First-principles data

DFT (r2SCAN) gives Sc2NaS3 in P63/mmc a unit cell volume (Z = 2) of 231.8 Å³.
HSE03 gives RuAl$_{3}$ in P6$_{3}$/mmc a unit cell volume (8 atoms) of 121.0 Å³.
DFT (r2SCAN) predicts that Y$_{2}$TaGeC$_{2}$ in P6$_{3}$/mmc has a unit cell volume (Z = 2) of 197.5 Å³.
DFT (r2SCAN) predicts that ScHfAu$_{4}$ in P4/mmm has a unit cell volume (Z = 1) of 109.9 Å³.
DFT-LDA gives Mg$_{2}$GaSi in Amm2 a unit cell volume (8 atoms) of 147.8 Å³.
DFT (r2SCAN) predicts that Re3ON in P-3m1 has a unit cell volume of 118.4 Å³ and a number of atoms in the cell of 10.
DFT (r2SCAN) predicts that Nb$_{4}$BAs$_{3}$ in P$\bar{6}$m2 has a unit cell volume (8 atoms) of 133.1 Å³.
vdW-DF-C09 predicts that AlBP$_{2}$ in P$\bar{4}$m2 has a unit cell volume of 64.50 Å³, a number of formula units Z of 1 and a volume per atom of 16.12 Å³.